DFT results

| formula | space group | method | result |
|---|---|---|---|
| YAgSSe | Cmm2, No. 35 | DFT-PBEsol | volume of the unit cell 354.8 Å³; number of formula units Z 4; volume per atom 22.17 Å³ |
| NaMn3Br8 | C2/m, No. 12 | r²SCAN+U+rVV10 | volume of the conventional unit cell (24 atoms) 647.5 Å³ |
| Ti4WRu3 | P4/mmm, No. 123 | DFT-PBEsol | cell volume (8 atoms) 115.9 Å³ |
| YRh4Cd | F-43m, No. 216 | DFT-r2SCAN | cell volume V 405.4 Å³; number of atoms in the cell 24 |